Calculations on BiF$_{5}$In$_{2}$O$_{2}$ in Cmc2$_{1}$ with r2SCAN+rVV10 yield a unit cell volume of 516.4 Å³ and a number of atoms in the cell of 40.